First-principles data

Gd2InGe2 (P4/mbm) was studied in DFT (r2SCAN), where its mean Bader charge (Gd) equals 1.43 e, its mean Bader charge (In) equals -0.36 e and its mean Bader charge (Ge) equals -1.25 e.

Sr2GaGeAs (P2_1/m) was studied in r²SCAN+rVV10, where its mean Bader charge (Sr) equals 1.41 e, its mean Bader charge (Ga) equals 0.01 e, its mean Bader charge (Ge) equals -1.25 e and its mean Bader charge (As) equals -1.57 e.

Within DFT (r2SCAN), BaPd2Si2 (C2/m) is found to have a mean Bader charge (Ba) of 1.35 e, a mean Bader charge (Pd) of -0.83 e and a mean Bader charge (Si) of 0.15 e.

Tl3MnIn3Br8 (R-3m) was studied in r²SCAN+U+rVV10, where its mean Bader charge (Tl) equals 0.67 e, its mean Bader charge (Mn) equals 1.36 e, its mean Bader charge (In) equals 0.73 e and its mean Bader charge (Br) equals -0.70 e.

La2Co3NiP4 (P-4m2) was studied in DFT (r2SCAN), where its mean Bader charge (La) equals 1.54 e, its mean Bader charge (Co) equals 0.01 e, its mean Bader charge (Ni) equals 0.00 e and its mean Bader charge (P) equals -0.78 e.

Mg2CuIn2 (Ibam) was studied in DFT (r2SCAN), where its mean Bader charge (Mg) equals 1.26 e, its mean Bader charge (Cu) equals -1.15 e and its mean Bader charge (In) equals -0.68 e.

Y3Pd2In (P4/mmm) was studied in DFT (r2SCAN), where its mean Bader charge (Y) equals 1.59 e, its mean Bader charge (Pd) equals -1.72 e and its mean Bader charge (In) equals -1.34 e.

Li2O2 (Pnma) was studied in DFT (r2SCAN), where its mean Bader charge (Li) equals 0.89 e and its mean Bader charge (O) equals -0.89 e.

Within DFT (r2SCAN), LaIr2Si2 (P4/nmm) is found to have a mean Bader charge (La) of 1.61 e, a mean Bader charge (Ir) of -1.65 e and a mean Bader charge (Si) of 0.84 e.

TmCo2Si2 (I4/mmm) was studied in DFT (r2SCAN), where its mean Bader charge (Tm) equals 1.66 e, its mean Bader charge (Co) equals -0.67 e and its mean Bader charge (Si) equals -0.16 e.

Within DFT (r2SCAN), Pd6Pt2Au3 (P-1) is found to have a mean Bader charge (Pd) of 0.08 e, a mean Bader charge (Pt) of -0.17 e and a mean Bader charge (Au) of -0.06 e.

Within DFT (r2SCAN), Mn2GeS4 (Fd-3m) is found to have a mean Bader charge (Mn) of 1.30 e, a mean Bader charge (Ge) of 1.38 e and a mean Bader charge (S) of -1.00 e.

C16H14BN6Tl (P2_1) was studied in r²SCAN+rVV10, where its mean Bader charge (Tl) equals 0.73 e, its mean Bader charge (B) equals 2.06 e, its mean Bader charge (C) equals 0.23 e, its mean Bader charge (N) equals -1.03 e and its mean Bader charge (H) equals -0.02 e.

MnAl2 (Pnma) was studied in DFT (r2SCAN), where its mean Bader charge (Mn) equals -0.87 e and its mean Bader charge (Al) equals 0.43 e.

Ca3Pd7Bi4 (C2/m) was studied in DFT (r2SCAN), where its mean Bader charge (Ca) equals 1.43 e, its mean Bader charge (Pd) equals -0.60 e and its mean Bader charge (Bi) equals -0.02 e.

Pd2CuSn (Pmmn) was studied in DFT (r2SCAN), where its mean Bader charge (Pd) equals -0.45 e, its mean Bader charge (Cu) equals 0.19 e and its mean Bader charge (Sn) equals 0.71 e.